crystal	symmetry	system	theory	volume per atom [Å3/atom]
Ti-V-Ru compound TiV2Ru	F-43m	at 9 gigapascals	DFT-r2SCAN	13.3
ordered ZnTe0.5S0.5	Pmc21	-	DFT-PBEsol	23.3